Calculated properties

DFT-PBEsol predicts that triclinic Tl2MgCaBrCl5 (P1) has a formation energy from the elements of -1.68 eV per atom.
DFT-r2SCAN gives hexagonal WFe5Ba5RbO16 (P63mc) a formation energy from the elements of -2.38 eV per atom.
r2SCAN+rVV10 predicts that monoclinic VNiCs2Se4 (C2/c) has a formation energy from the elements of -1.08 eV per atom.
SevenNet-l3i5 (machine-learned potential) gives tetragonal Ru6Nb2Ta3Cu (P4mm) a formation energy from the elements of -0.29 eV per atom.
DFT-r2SCAN predicts that orthorhombic GaZn2Sc6 (Immm) has a formation energy from the elements of -0.31 eV per atom.
LAK predicts that trigonal Pt3Ba2 (P-3m1) (remark: doubtful: it includes the strain energy of another functional's geometry) has a formation energy from the elements of -0.67 eV per atom.
WC predicts that rhombohedral CuSiPS (R3m) (remark: doubtful: it includes the strain energy of another functional's geometry) has a formation energy from the elements of -0.37 eV per atom.
r2SCAN+rVV10 predicts that rhombohedral UPa3K4Te8 (R-3m) has a formation energy from the elements of -1.18 eV per atom.